DFT results

compound & space group & theory & result & measured \\
\hline
PrMgSn & Pnma & r2SCAN & energy above the hull (EAH) 22 meV per atom; N(E_F) 0.45 per eV per atom; γ_band 3.21 mJ/(mol K²); ρ 5.72 g cm⁻³; net non-4f magnetic moment 0.67 μB per formula unit; formation enthalpy with spin-orbit coupling -0.679 eV per atom & - \\
Ta₂S & P4/nmm & r²SCAN+rVV10 & energy above the hull (EAH) 50 meV per atom; cohesive energy per atom 7.28 eV per atom; N(E_F) 0.61 per eV per atom; γ_band 4.32 mJ/(mol K²); ρ 12.9 g cm⁻³; formation enthalpy with spin-orbit coupling -0.703 eV per atom & - \\
V6MnGa & Pm-3 & r2SCAN & energy above the hull (EAH) 27 meV per atom; cohesive energy per atom 4.43 eV per atom; N(E_F) 0.55 per eV per atom; γ_band 10.32 mJ/(mol K²); ρ 6.78 g cm⁻³ & - \\
Zr₂Sc₇ & Cmcm & r2SCAN & energy above the hull (EAH) 16 meV per atom; cohesive energy per atom 4.39 eV per atom; N(E_F) 1.05 per eV per atom; γ_band 22.23 mJ/(mol K²); ρ 3.76 g cm⁻³ & - \\
CuPtPdGe & F4̄3m & r2SCAN & energy above the hull (EAH) 107 meV per atom; cohesive energy per atom 4.67 eV per atom; N(E_F) 0.45 per eV per atom; γ_band 4.28 mJ/(mol K²); ρ 12.95 g cm⁻³; formation enthalpy with spin-orbit coupling -0.263 eV per atom & - \\
LaAgSn2 & P4/nmm & r2SCAN & energy above the hull (EAH) 85 meV per atom; cohesive energy per atom 3.83 eV per atom; N(E_F) 0.47 per eV per atom; γ_band 4.40 mJ/(mol K²); ρ 7.56 g cm⁻³; formation enthalpy with spin-orbit coupling -0.501 eV per atom & - \\
Cr₂Ca₃Si₃O₁₂ garnet & - & r²SCAN+U & heat capacity at constant volume (50 K) 20 J/(mol K); heat capacity at constant volume (100 K) 98 J/(mol K); heat capacity at constant volume (200 K) 248 J/(mol K); heat capacity at constant volume (298 K) 338 J/(mol K); heat capacity at constant volume (600 K) 444 J/(mol K); heat capacity at constant volume (1000 K) 478 J/(mol K) & - \\
SnMn₂S₄ & P2/m & r2SCAN & energy above the hull (EAH) 106 meV per atom; cohesive energy per atom 3.82 eV per atom; N(E_F) 0.20 per eV per atom; γ_band 3.29 mJ/(mol K²); ρ 4.14 g cm⁻³; formation enthalpy with spin-orbit coupling -0.742 eV per atom & SnMn2S4 (tetragonal): density = 4.15 g/cm³ (calculated from X-ray cell) \\